Simulation summary

formula, space group, case, method, remark, result
IrSbS, Pbca, S vacancy, r²SCAN with HSE06 band edges, -, number of singly occupied orbitals in the 0 charge state 0.00; number of singly occupied orbitals in the -1 charge state 1
Bi3B5O12, No. 62, "Bi vacancy (VBi), 4c position, (x, y, z) = (0.04, 0.25, 0.19)", r²SCAN+rVV10 with HSE06 band edges, -, number of singly occupied orbitals in the +1 charge state 0.00; number of singly occupied orbitals in the 0 charge state 1; number of singly occupied orbitals in the -1 charge state 0.00; number of singly occupied orbitals in the -2 charge state 1; number of singly occupied orbitals in the -3 charge state 0.00
Mg2SnSiP4, I-4, Mg on Sn's site, r²SCAN with HSE06 band edges, further charges may be stable, number of singly occupied orbitals in the -1 charge state 1; number of singly occupied orbitals in the -2 charge state 0.00